| crystal | symmetry | functional | remark | result |
|---|---|---|---|---|
| BiAlRuTe5 | No. 8 | r²SCAN+rVV10 | - | net magnetic moment 0.00 μB per formula unit |
| Mn4P2O9 | No. 62 | PBEsol+SOC | another spin order may be lower | net moment 20.00 μB per formula unit |
| MoBr4 | No. 12 | rVV10 | another spin order may be lower | net moment per formula unit 1.0 μB |
| AuTeI | No. 14 | DFT-PBE | - | net magnetic moment 0.00 μB per formula unit |
| Ca2PbS3 | No. 71 | DFT (r2SCAN) | - | net moment 0.00 μB/formula unit |
| OH2SeCl2 | No. 1 | r²SCAN+D4 | - | total spin moment per formula unit 0.00 μB |
| Bi2Ge3Se6 | R-3m | rev-vdW-DF2 | - | magnetic moment 0.00 μB/formula unit |
| MnGa | No. 221 | DFT-PBEsol | another spin order may be lower | total spin moment per formula unit 1.80 μB |
| InTa3N4 | No. 221 | DFT-PBEsol | - | magnetic moment 0.00 μB/formula unit |
| CuHf | No. 221 | DFT (r2SCAN) | doubtful | magnetic moment 0.00 μB/formula unit |
| YMg3Ni8 | No. 160 | DFT (r2SCAN) | - | net moment 0.00 μB per formula unit |
| LaSBr | P4/nmm | DFT-PBE | - | total magnetic moment 0.00 μB/formula unit |
| Cu2WTe4 | I-42m | r²SCAN+rVV10 | - | magnetic moment per formula unit 0.00 μB |
| LiInSnSe4 | I-4 | r²SCAN+rVV10 | - | magnetic moment per formula unit 0.00 μB |
| D03 Fe3Al | - | DFT-PBEsol | - | total magnetic moment 5.76 μB/formula unit |
| NiMnS2 | No. 33 | r²SCAN+rVV10 | - | magnetic moment per formula unit 3.0 μB |